Computed values

We ran HISS on TiZrC (space group #166) and found that its unit cell volume (hexagonal axes) is 269.1 Å³ and its number of atoms in the cell is 18. We ran r²SCAN+rVV10 on SrCu (space group #194) and found that its unit cell volume is 244.9 Å³ and its number of atoms in the cell is 8. When MgZn₃Te₄ (space group #215) is calculated with PBEsol, the unit cell volume is 234.1 Å³ and the number of formula units Z is 1. When LiReO3 (space group R3c) is calculated with PBE, the unit cell volume (hexagonal axes) is 307.8 Å³, the number of atoms in the cell is 30 and the volume per atom is 10.26 Å³.